Simulation summary

- LiNbO3-type NiTiO3: r2SCAN+U percentage change in lattice constant a for a volume change of 1% 0.30, Δc/c0 in percent at a ΔV/V0 of 1% 0.40
- ZnWN2 in P63mc: DFT (r2SCAN) percentage change in lattice constant a for a volume change of 1% 0.36, Δc/c0 in percent at a ΔV/V0 of 1% 0.27
- PdSe2 in C2/c: DFT (r2SCAN) percentage change in lattice constant a for a volume change of 1% 0.08, percent change in lattice parameter b per 1% change in volume 0.75, Δc/c0 in percent at a ΔV/V0 of 1% 0.21
- ErAu3Al7 in R-3c: DFT (r2SCAN) percentage change in lattice constant a for a volume change of 1% 0.37, Δc/c0 in percent at a ΔV/V0 of 1% 0.25
- ThCr2Si2-type LaPd2As2: DFT (r2SCAN) percentage change in lattice constant a for a volume change of 1% 0.37, Δc/c0 in percent at a ΔV/V0 of 1% 0.25
- SrPtIn2 in Cmcm: DFT (r2SCAN) percentage change in lattice constant a for a volume change of 1% 0.11, percent change in lattice parameter b per 1% change in volume 0.58, Δc/c0 in percent at a ΔV/V0 of 1% 0.31
- SrIn4 in I4/mmm: DFT (r2SCAN) percentage change in lattice constant a for a volume change of 1% 0.37, Δc/c0 in percent at a ΔV/V0 of 1% 0.27
- monoclinic Ga2Se3: DFT (r2SCAN) percentage change in lattice constant a for a volume change of 1% 0.30, percent change in lattice parameter b per 1% change in volume 0.44, Δc/c0 in percent at a ΔV/V0 of 1% 0.23
- SrAl4O7 in C2/c: DFT (r2SCAN) percentage change in lattice constant a for a volume change of 1% 0.38, percent change in lattice parameter b per 1% change in volume 0.33, Δc/c0 in percent at a ΔV/V0 of 1% 0.31
- LaSi3N5 in P212121: DFT (r2SCAN) percentage change in lattice constant a for a volume change of 1% 0.25, percent change in lattice parameter b per 1% change in volume 0.25, Δc/c0 in percent at a ΔV/V0 of 1% 0.50
- Sc6RhTe2 in P-62m: DFT (r2SCAN) (remark: In frozen waves, with the same functional and other k-points, the mode nearest to the one at 32 cm⁻¹ lies at 27i, so that frequency is doubtful) percentage change in lattice constant a for a volume change of 1% 0.30, Δc/c0 in percent at a ΔV/V0 of 1% 0.39
- CaCd2 in Imma: DFT (r2SCAN) percentage change in lattice constant a for a volume change of 1% 0.24, percent change in lattice parameter b per 1% change in volume 0.58, Δc/c0 in percent at a ΔV/V0 of 1% 0.18
- mawsonite (Cu6Fe2SnS8): DFT (r2SCAN) percentage change in lattice constant a for a volume change of 1% 0.33, Δc/c0 in percent at a ΔV/V0 of 1% 0.33
- AgBiMo2O8 in I-4: DFT (r2SCAN) percentage change in lattice constant a for a volume change of 1% 0.28, Δc/c0 in percent at a ΔV/V0 of 1% 0.44
- AgAlSe2 in P42/m: r2SCAN+rVV10 percentage change in lattice constant a for a volume change of 1% 0.42, Δc/c0 in percent at a ΔV/V0 of 1% 0.16
- YCrO4 in I4122: r2SCAN+U percentage change in lattice constant a for a volume change of 1% 0.41, Δc/c0 in percent at a ΔV/V0 of 1% 0.19
- LiN3 in C2/m: DFT (r2SCAN) percentage change in lattice constant a for a volume change of 1% 0.38, percent change in lattice parameter b per 1% change in volume 0.39, Δc/c0 in percent at a ΔV/V0 of 1% 0.35
- kesterite-type Cu2ZnGeTe4: r2SCAN+rVV10 percentage change in lattice constant a for a volume change of 1% 0.34, Δc/c0 in percent at a ΔV/V0 of 1% 0.33
- α-CdCrO4: DFT (r2SCAN) percentage change in lattice constant a for a volume change of 1% 0.01, percent change in lattice parameter b per 1% change in volume 0.59, Δc/c0 in percent at a ΔV/V0 of 1% 0.40
- BaSn2O3 in C2/c: DFT (r2SCAN) percentage change in lattice constant a for a volume change of 1% 0.40, percent change in lattice parameter b per 1% change in volume 0.26, Δc/c0 in percent at a ΔV/V0 of 1% 0.34
- TiP-type ZrAs in P63/mmc: DFT (r2SCAN) percentage change in lattice constant a for a volume change of 1% 0.37, Δc/c0 in percent at a ΔV/V0 of 1% 0.26
- V2B3 in Cmcm: DFT (r2SCAN) percentage change in lattice constant a for a volume change of 1% 0.40, percent change in lattice parameter b per 1% change in volume 0.30, Δc/c0 in percent at a ΔV/V0 of 1% 0.30
- BiFeO3 in R3m: r2SCAN+U percentage change in lattice constant a for a volume change of 1% 0.27, Δc/c0 in percent at a ΔV/V0 of 1% 0.46
- Ag3Ga2AlSe6 in I-4: DFT (r2SCAN) percentage change in lattice constant a for a volume change of 1% 0.28, Δc/c0 in percent at a ΔV/V0 of 1% 0.44
- Cr2TiS4 in C2/m: DFT (r2SCAN) percentage change in lattice constant a for a volume change of 1% 0.42, percent change in lattice parameter b per 1% change in volume 0.32, Δc/c0 in percent at a ΔV/V0 of 1% 0.31
- Y4C7 in P21/c: DFT (r2SCAN) percentage change in lattice constant a for a volume change of 1% 0.39, percent change in lattice parameter b per 1% change in volume 0.23, Δc/c0 in percent at a ΔV/V0 of 1% 0.39
- α-SrCr2O4: r2SCAN+U (remark: In frozen waves, with the same functional and other k-points, the mode nearest to the one at 294 cm⁻¹ lies at 282, so that frequency is doubtful; In frozen waves, with the same functional and other k-points, the mode nearest to the one at 295 cm⁻¹ lies at 282, so that frequency is doubtful) percentage change in lattice constant a for a volume change of 1% 0.36, percent change in lattice parameter b per 1% change in volume 0.34, Δc/c0 in percent at a ΔV/V0 of 1% 0.30
- Li4Ca2MgSi2N6 in C2/m: DFT (r2SCAN) percentage change in lattice constant a for a volume change of 1% 0.48, percent change in lattice parameter b per 1% change in volume 0.24, Δc/c0 in percent at a ΔV/V0 of 1% 0.31
- Mg2ZnN2 in I4/mmm: DFT (r2SCAN) percentage change in lattice constant a for a volume change of 1% 0.39, Δc/c0 in percent at a ΔV/V0 of 1% 0.21
- MgPd2 in Pnma: DFT (r2SCAN) percentage change in lattice constant a for a volume change of 1% 0.36, percent change in lattice parameter b per 1% change in volume 0.25, Δc/c0 in percent at a ΔV/V0 of 1% 0.39
- Mn3Ge in Pmmn: DFT (r2SCAN) percentage change in lattice constant a for a volume change of 1% 0.31, percent change in lattice parameter b per 1% change in volume 0.35, Δc/c0 in percent at a ΔV/V0 of 1% 0.34
- TiGeO3 in I4/m: r2SCAN+U+rVV10 percentage change in lattice constant a for a volume change of 1% 0.51, Δc/c0 in percent at a ΔV/V0 of 1% -0.01